Task: estimate the r2SCAN with HSE06 band edges result for the Mg_{In} defect in In3AlP4 (#215) (under the most favorable growth conditions for the defect).
Answer: formation energy in the +1 charge state with the Fermi level at the valence band maximum 2.07 eV, formation energy in the 0 charge state with the Fermi level at the valence band maximum 1.32 eV and formation energy in the -1 charge state with the Fermi level at the valence band maximum 1.40 eV